| Formula | Symmetry | Theory | Cell volume [Å³] | Number of atoms in the cell |
|---|---|---|---|---|
| Cu2In2SSe3 | P1 | PET-OMat-S+D3(BJ) (machine-learned potential) | 374.6 | 16 |